{"formula": "RbP3", "sg": "I4/mcm", "xc": "BEEF-vdW", "cell volume V [Å³]": 580.1, "number of atoms in the cell": 16}